Within DFT (PBEsol), HfZrAg (I4mm) is found to have a lowest optical phonon at the zone centre (negative if imaginary) of 111.8 cm⁻¹, a resistivity from phonons at 300 K (in the basal plane) of 23.18 μΩ cm, a resistivity from phonons at 300 K (along c) of 16.93 μΩ cm, an electron-phonon coupling constant λ of 0.272 and an electrons' mean free path at 300 K of 9.330 nm.

Mg5S4Se (R3m) was studied in HSE06 hybrid DFT, where its lowest optical phonon at the zone centre (negative if imaginary) equals 45.12 cm⁻¹.